First-principles data

With PBEsol, we obtain for CdGeN2 (R-3m) a cell volume V (hexagonal axes) of 191.9 Å³, a number of atoms in the cell of 12 and a volume per atom of 15.99 Å³.
With PBE, we obtain for GeSiN2O (Cm) a cell volume V of 131.9 Å³ and a number of atoms in the cell of 10.
Calculations on Mg16Co15PtGe16 (I-42m) with r2SCAN yield a cell volume V of 1476 Å³ and a number of formula units Z of 2.
Calculations on La2ZrSn2 (Immm) with PBEsol yield a cell volume V (10 atoms) of 291.5 Å³ and a volume per atom of 29.15 Å³.
With r2SCAN+rVV10, we obtain for PdBi2 (Fm-3m) a cell volume V of 310.3 Å³ and a number of atoms in the cell of 12.
Calculations on Zn2Ta2O7 (C2/c) with r2SCANh yield a cell volume V of 550.9 Å³ and a number of formula units Z of 4.
With CHGNet 0.3.0+D3(BJ) (machine-learned potential), we obtain for krypton (Kr) (P63/mmc) a cell volume V (2 atoms) of 109.8 Å³ and a volume per atom of 54.88 Å³.
Calculations on anti-CdCl2-type Cs2O (R-3m) with r2SCAN+rVV10 yield a cell volume V (hexagonal axes) of 287.0 Å³ and a number of formula units Z of 3.
Calculations on Al5BNP3As2 (Pm) with HSE06 yield a cell volume V of 211.2 Å³ and a number of formula units Z of 1.
Calculations on Bi2Sb4Te9 (P-3m1) with r2SCAN+D3(BJ) yield a cell volume V (15 atoms) of 501.7 Å³ and a volume per atom of 33.45 Å³.
With r2SCAN+rVV10, we obtain for Cu2HgSnTeSe3 (Cm) a cell volume V (16 atoms) of 409.6 Å³.
Calculations on LuNi4B (P6/mmm) with r2SCAN yield a cell volume V (12 atoms) of 141.8 Å³.